MnAsO4 in P21/c, at 300 K / r2SCAN+U / phonon thermal conductivity along the a axis: 3.8 W/m-K / b-direction phonon thermal conductivity k$_{ph}$: 3.5 W/m-K / c-axis lattice thermal conductivity: 4.1 W/m-K
Os on 4H-SiC(0001) / r2SCAN with HSE06 band edges (remark: this method failed its lab check) / Schottky barrier Φ$_n$: 2.19 eV / Schottky barrier Φ$_p$: 0.94 eV
Rb$_3$U$_2$ZrSe$_6$ in C2/m / r2SCAN+rVV10 / Se 4p PDOS per atom integrated over occupied states: 4.7 / band center ε_4p − E$_F$ of occupied Se states: -3.71 eV
PbCuP$_2$O$_7$ in P2$_1$/c, 600 K / r²SCAN / κ$_L$: 1.0 W/m-K / κ$_{lat}$ without phonon-isotope scattering: 1.0 W/m-K / lattice thermal conductivity κ$_L$ for 100 nm grains: 0.96 W/m-K / phononic thermal diffusivity: 0.35 mm²/s / volumetric specific heat at constant volume: 2.84 MJ/(m³ K) / heat-capacity-weighted anharmonic linewidth (% of frequency): 6.3
cubic GaAs, As antisite on the Ga site next to the Ga vacancy (AsGa–VGa) / HSE (remark: As_Ga–v_Ga(+1) can rearrange into a lower defect; As_Ga–v_Ga can rearrange into a lower defect; shallow levels aren't counted) / highest charge state in which the defect is stable: 1 e
KNa$_2$ZrF$_8$ in P2/m / r²SCAN / CBM effective mass: 32.00 m0
LiTaO$_3$ in Pnma, Ni on the Li site (NiLi) / r2SCAN with HSE06 band edges (remark: further charges may be stable) / (+2/+3) charge transition level above the VBM: 1.06 eV / (+2/+3) charge transition level below the CBM: 3.18 eV / (+1/+2) charge transition level above the VBM: 1.55 eV / (+1/+2) charge transition level below the CBM: 2.69 eV / (0/+1) charge transition level above the VBM: 3.99 eV
AgInSn$_3$ in C2/m / r²SCAN / free-carrier plasma frequency: 5.94 eV / rms Fermi velocity ⟨v_F²⟩^(1/2): 9.11 ×10⁵ m/s / ρ$_0$ × λ: 13.4 ×10⁻¹⁶ Ω m² / smallest intraband plasma frequency: 5.51 eV / largest intraband plasma frequency: 6.58 eV / ρ$_{0λ}$ along the best axis: 11.5 ×10⁻¹⁶ Ω m²
ordered Zr$_{0.5}$Ti$_{0.5}$Br$_2$ in Cm / r2SCAN+U+rVV10 / ΔE$_{hull}$: 88 meV atom⁻¹ / density ρ: 4.97 g/cm3
Ti$_2$Ta$_3$W$_2$ in C2/m / r²SCAN / interband imaginary permittivity ε″ at 3 eV: 17 / interband imaginary permittivity ε″ at 5 eV: 18
MgFe$_4$(PO$_4$)$_4$ in P$\bar{1}$ / r2SCAN+U / ΔE$_{hull}$: 45 meV atom⁻¹ / density ρ: 3.67 g/cm3
C$_3$H$_{12}$GaN in R3m, under 2 GPa pressure / r2SCAN+D3(BJ) (remark: without LO-TO splitting) / maximum zone-center phonon frequency (no LO-TO splitting): 3144 cm-1
BaCuSi in P63/mmc / rev-vdW-DF2 / magnetic moment: 0.0 Bohr magnetons per atom
YNi$_2$Ge in R$\bar{3}$m / WC / density of states within about 0.2 eV of the Fermi energy: 0.631 states/eV per atom / mean Fermi speed: 5.025 10⁵ m/s
Fd-3m Ge(110) on F-43m AlAs(110) / r2SCAN+rVV10 / reversible work per unit area to separate the interface into two free surfaces: 2.11 J m-2 / minimum film–substrate interatomic distance: 2.47 Å / interface dipole: 0.29 eV
Mg5Ag4Bi in P4/mmm / r²SCAN / bismuth electric field gradient (V$_{zz}$): -16.3 ×10²¹ V/m² / EFG asymmetry parameter η at the Bi site: 0.00 / magnitude of the Bi quadrupole coupling constant: 167 MHz / highest pure quadrupole resonance frequency of bismuth: 27.8 MHz